DFT results

Ta<sub>2</sub>BS<sub>2</sub> (space group P-3m1, no. 164), wavelength: 633, thickness: 10 by PBE -> chroma C* 6, solar absorption efficiency of a flat surface 59 %, T<sub>vis</sub> (10 nm film) 54 %, hyperbolic window width ΔE 1.14 eV
LaCo<sub>2</sub>B<sub>2</sub> (space group I4/mmm, no. 139), wavelength: 633, thickness: 10 by r2SCAN -> chroma C* 7, solar absorption efficiency of a flat surface 49 %, luminous transmittance in daylight (10 nm film) 30 %, hyperbolic window width ΔE 0.00 eV, reflectance difference between polarizations at 633 nm 5 points